{"compound": "Sr4Ta2O9", "space_group": "P21/c, no. 14", "method": "r2SCAN", "electron DOS effective mass [m₀]": 1.1, "effective conduction band density of states (300 K) [cm^-3]": 2.7e+19, "E_CB2 − E_CB1 [eV]": 0.05, "hole effective mass [m₀]": 6.4, "DOS effective mass m*_DOS (holes) [m₀]": 5.7, "effective density of states for holes at T = 300 K [cm^-3]": 3.4e+20}